CaSn₂Se₄ in #63
functional: r²SCAN+rVV10
Sn 5s orbital occupancy per atom: 1.6
centroid of the occupied Sn 5s PDOS (E_F = 0): -6.92 eV
Sn 5p orbital occupancy per atom: 1.9
Se 4p orbital occupancy per atom: 4.7
centroid of the occupied Se 4p PDOS (E_F = 0): -3.04 eV

PdP2 in Pa-3
functional: r2SCAN
Pd 4d orbital occupancy per atom: 8.9
DOS-weighted average of E − E_VBM over occupied Pd 4d states: -4.69 eV
P 3p orbital occupancy per atom: 3.5
DOS-weighted average of E − E_VBM over occupied P 3p states: -4.02 eV

CuBS₂ in #4
functional: r2SCAN
Cu 3d orbital occupancy per atom: 9.7
DOS-weighted average of E − E_VBM over occupied Cu 3d states: -2.01 eV
B 2p orbital occupancy per atom: 2.3
S 3p orbital occupancy per atom: 4.5
DOS-weighted average of E − E_VBM over occupied S 3p states: -4.25 eV

Sr₃GeO₅ in #130
functional: r2SCAN
Ge 4s orbital occupancy per atom: 0.5
DOS-weighted average of E − E_VBM over occupied Ge 4s states: -7.04 eV
Ge 4p orbital occupancy per atom: 1.0
DOS-weighted average of E − E_VBM over occupied Ge 4p states: -4.28 eV
O 2p orbital occupancy per atom: 5.2
DOS-weighted average of E − E_VBM over occupied O 2p states: -2.20 eV